Calculated properties

## Na3Mn2InS6 (P-1)
DFT (r2SCAN) results
magnetic moment: 0.00 μB/formula unit

## La21Cr8Sn7C12 (R3m)
DFT (r2SCAN) results
total spin moment per formula unit: 1.16 μB

## Mg3Sn3Sb2I12 (P3m1)
r2SCAN+rVV10 results
net moment: 0.00 μB/formula unit

## BaZn(CO3)2 (P6_3/m)
DFT (r2SCAN) results
magnetic moment per formula unit: 0.00 μB

## Ba3ZnO4 (R-3c)
DFT (r2SCAN) results
net moment: 0.00 μB/formula unit

## BaNi2P4 (I4/mmm)
r2SCAN+rVV10 results
total magnetic moment: 0.00 μB per formula unit

## Ta2RuAu (Pmma)
DFT (r2SCAN) results
magnetic moment per formula unit: 0.00 μB

## BaLa2Ni2O7 (I4/mmm)
r2SCAN+rVV10 results
remark: the magnetic order is undecided
magnetic moment: 2.00 μB/formula unit

## Pb2ZnWO6 (Pmn21)
r2SCAN+rVV10 results
M_tot per f.u.: 0.00 Bohr magnetons

## Lu16W7ReO47N (P1)
r2SCANh results
magnetic moment: 0.00 μB per formula unit

## La9Co2In3 (P-3m1)
DFT (r2SCAN) results
total magnetic moment: 0.00 μB/formula unit

## Mg2TiNbO6 (R3)
PBEsol+SOC results
remark: another spin order may be lower
total spin moment: 1.00 μB per formula unit

## Sr3Co4Si4 (I-43m)
DFT-PBE results
total spin moment: 0.00 μB per formula unit

## Zn5SeS4 (I-4m2)
DFT (r2SCAN) results
net magnetic moment: 0.00 μB per formula unit

## Nb3ReSe8 (Cm)
DFT-PBEsol results
magnetic moment: 0.00 μB/formula unit

## LuMoO4 (C2/c)
DFT (r2SCAN) results
total spin moment per formula unit: 0.00 μB

## Pb2BiOF5 (Imm2)
DFT-PBEsol results
net magnetic moment: 0.00 μB/formula unit

## BiInTe2 (R-3m)
DFT (r2SCAN) results
magnetic moment: 0.00 μB per formula unit

## ScSb2 (P4/nmm)
r2SCAN+rVV10 results
magnetic moment per formula unit: 0.00 μB

## LiC5H3O4N2·H2O (P1)
hybrid DFT (HSE06) results
total spin moment: 0.00 μB per formula unit

## AlVO4 (aluminium vanadate) (I4_1md)
DFT (r2SCAN) results
net magnetic moment: 0.00 μB per formula unit

## Cs2Li4ReO6 (P-3m1)
LDA+U results
remark: another spin order may be lower
magnetic moment: 0.95 μB/formula unit

## Li4IrO5 (I4/m)
DFT (r2SCAN) results
total spin moment per formula unit: 0.00 μB

## Os2MnGe (Fm-3m)
DFT (r2SCAN) results
total magnetic moment: 0.00 μB/formula unit

## MnFeRuNi5 (Pmm2)
DFT-PBE results
remark: another spin order may be lower
total magnetic moment: 7.46 μB/formula unit

## FeCo3 (P-6m2)
DFT (r2SCAN) results
total spin moment: 7.91 μB per formula unit

## CaCu5-type lanthanum pentanickel
r2SCAN+SOC results
net moment per formula unit: 1.64 μB

## BiSb3Te6 (R-3m)
r2SCAN+D4 results
total spin moment per formula unit: 0.00 μB

## Nb4ZnGa9 (Cmmm)
DFT-PBEsol results
total spin moment per formula unit: 0.00 μB

## La2NiPtO6 (P21/c)
DFT (r2SCAN) results
remark: other calculations of this phase find no net moment
magnetic moment per formula unit: 2.0 μB

## IrPtSnSiSb (P2_1)
r2SCAN+rVV10 results
M_tot per f.u.: 0.00 Bohr magnetons

## AuI2Cl (P-42_1m)
DFT (LDA) results
net magnetic moment: 0.00 μB/formula unit